First-principles data

| compound | space group | theory | permittivity at 633 nm (ε1) | permittivity at 633 nm (ε2) |
|---|---|---|---|---|
| tetragonal LaZn3Ga | I4mm, no. 107 | r2SCAN | 2.2 | 20 |
| CaLaN4 | C2 | r2SCAN | -4.2 | 1.0 |